Computed values

r²SCAN+U predicts that Ca2TaWO6 in P21/c has a magnitude of e²qQ/h at the Ta site of 364 MHz, a highest nuclear quadrupole resonance frequency of tantalum of 71.6 MHz, a main component V<sub>zz</sub> of the EFG tensor at W of -3.86 ×10²¹ V/m² and a tungsten electric field gradient (EFG) asymmetry parameter of 0.68.
r²SCAN gives KSr(BH<sub>4</sub>)<sub>3</sub> in Pna2<sub>1</sub> a magnitude of e²qQ/h at the Sr site of 10.4 MHz and a highest nuclear quadrupole resonance frequency of strontium of 1.59 MHz.